[DFT (r2SCAN)] ScRh2Pt in P4/mmm: interband ε2 (0.5 eV) = 18, interband ε2 (0.75 eV) = 44, interband ε2 (1 eV) = 52, interband ε2 (1.25 eV) = 53, interband ε2 (1.5 eV) = 42, interband ε2 (2 eV) = 18
[hybrid DFT (HSE06)] Ca4PdO6 in R-3c, Pd 3d5/2 core level: binding energy from the valence band top = 335.75 eV
[DFT (PBEsol)] In3Ga3PSb5 in Pm: energy of formation = -0.10 eV/atom
[r2SCAN+rVV10 with HSE06 band edges] Cd4Te2SeS in I-42m, fluorine atom occupying a sulfur lattice site, in the growth that favours it most: formation energy with Fermi level in mid gap = 0.72 eV